DFT results

r²SCAN, harmonic run on Cd2Ge2As3N (C2) finished: softest optical mode frequency at the Γ point (r2SCAN, negative for an unstable mode) = 52 cm-1, r2SCAN frequency of the highest-lying Γ phonon before the LO-TO correction = 618 cm-1, softest cell-doubling zone-boundary phonon in r2SCAN (imaginary frequencies given as negative) = 36 cm-1, r2SCAN imaginary soft-mode frequency (most negative value, 0 if none) = 0 cm-1, maximum phonon frequency (r2SCAN) = 642 cm-1, average phonon frequency (r2SCAN) = 200 cm-1
r²SCAN+rVV10, harmonic run on SiF4 (silicon tetrafluoride) (I4/mmm, no. 139) finished: softest optical mode frequency at the Γ point (r2SCAN, negative for an unstable mode) = 167 cm-1, r2SCAN frequency of the highest-lying Γ phonon before the LO-TO correction = 1017 cm-1, softest cell-doubling zone-boundary phonon in r2SCAN (imaginary frequencies given as negative) = -61 cm-1, r2SCAN imaginary soft-mode frequency (most negative value, 0 if none) = -61 cm-1, maximum phonon frequency (r2SCAN) = 1123 cm-1